Compound; Space group; Method; Result
BiPb3Cs3; #161; r2SCAN meta-GGA; "cell volume (hexagonal axes, 42 atoms) 2200 Å³; volume per atom 52.37 Å³"
NbAuI6; #15; r2SCAN+rVV10; "cell volume (32 atoms) 1244 Å³; volume per atom 38.88 Å³"
FeCuLuBaO5; #99; r2SCAN+U; "volume of the unit cell 114.4 Å³; number of formula units Z 1; volume per atom 12.71 Å³"
Ca5As4; #64; r2SCAN+rVV10; "cell volume 899.6 Å³; number of atoms in the cell 36"
silicon disulfide; #140; r2SCAN+SOC; "conventional cell volume 218.6 Å³; number of atoms in the cell 12; volume per atom 18.22 Å³"
aluminum nitride; #160; MEAM (force field); "unit cell volume (hexagonal axes) 312.4 Å³; number of atoms in the cell 30"
ZrSc2N2; #71; r2SCAN meta-GGA; "volume of the conventional unit cell 141.9 Å³; number of formula units Z 2"
Sc3LuLi4C2O4; #160; r2SCAN meta-GGA; "cell volume V (hexagonal axes) 445.2 Å³; number of atoms in the cell 42; volume per atom 10.60 Å³"
Cu3LiNa2C6; #155; GGA-PBEsol; unit cell volume (hexagonal axes, Z = 3) 664.2 Å³
Sc2MgTe4; #12; r2SCAN+rVV10; "unit cell volume 402.2 Å³; number of atoms in the cell 14; volume per atom 28.73 Å³"
Ir2PbSrO6; #31; r2SCAN meta-GGA; "unit cell volume 247.2 Å³; number of atoms in the cell 20"
Al11Cu5Li16; #216; r2SCAN meta-GGA; "unit-cell volume 1868 Å³; number of formula units Z 4"
Au5S2Br; Cmme; r2SCAN+rVV10; volume of the conventional unit cell (Z = 4) 778.2 Å³
AlGa3InN5; #160; PET-OMAD-S (machine-learned potential); "unit-cell volume (hexagonal axes) 359.7 Å³; number of formula units Z 3; volume per atom 11.99 Å³"
Ga2SiO5; #58; GGA-PBEsol; "unit cell volume 374.9 Å³; number of atoms in the cell 32"
AlAgSiTe4; #82; r2SCAN+rVV10; "unit-cell volume 424.8 Å³; number of formula units Z 2"